Crystal; Space group; Functional; Remark; Total magnetic moment per formula unit [μB]
VRe2O8; P-3m1; rev-vdW-DF2; other calculations of this phase find no net moment; 2.14
SrFeTi(PO4)3; R3c; r2SCAN+U; -; 0.00
Bi4Te3S3; R3m; HSE06+D3; -; 0.00
Ta4Nb2Al7; R-3m; DFT (r2SCAN); -; 0.00
LiTlPuCl6; P-31c; r2SCAN+U; -; 4.00
ReRhP2; P21/m; r2SCAN+rVV10; -; 0.00
GaAlSeS; R3m; DFT (r2SCAN); -; 0.00
ScZr2Sb; I-4; r2SCAN+rVV10; the magnetic order is undecided; 0.58
Lu(NH2)3; R-3c; hybrid DFT (HSE06); -; 0.00
Co2Pd2Ni5; C2/m; DFT (r2SCAN); -; 8.29
CuBeAl2GeAs3S2; C222; DFT (r2SCAN); -; 0.00
tetragonal NaTaO3; P4/mbm; hybrid DFT (HSE06); -; 0.00
CuHgSi3As5; P1; DFT (r2SCAN); -; 0.00
Heusler ScPd2Sn; Fm-3m; DFT (r2SCAN); -; 0.00
La17ScZn17GeSi18; Pmm2; DFT (LDA); -; 0.00
Ho4Ni2InGe4; C2/m; DFT-PBE; 4f moments left out; 0.00
UZn3P3; P63/mmc; DFT-PBE; -; 2.96
Al(SO4)F; P-1; r2SCAN+rVV10; -; 0.00
AcPdSi3; I4mm; DFT (r2SCAN); -; 0.00
La3InO6; Ia-3; r2SCAN+rVV10; -; 0.00
Y5Sc4Mg; P2/m; DFT (r2SCAN); -; 5.25
NdCoSi3; I4mm; v2-sregTM; other calculations of this phase find no net moment; 3.28
In2TeO6; P321; DFT (r2SCAN); -; 0.00
K2NiO2; I4/mmm; OFR2; other calculations of this phase find no net moment; 2.0
MgGaS2Cl; P-3m1; DFT (r2SCAN); -; 0.00
Mg2IrCu3; R-3m; DFT (r2SCAN); -; 0.00
BaSiTeSe2; Pnma; DFT (r2SCAN); -; 0.00
FeCoAs2; Cm; DFT (r2SCAN); -; 0.00
VSbO5; P2_1/m; r2SCAN+rVV10; -; 0.00
BaBiSe2F; P4/nmm; r2SCAN+rVV10; -; 0.00
Li2FeF4; Pbam; r2SCAN+U; the magnetic order is undecided; 4.00
Sc2Ti5B8C3; P3m1; DFT (r2SCAN); -; 0.00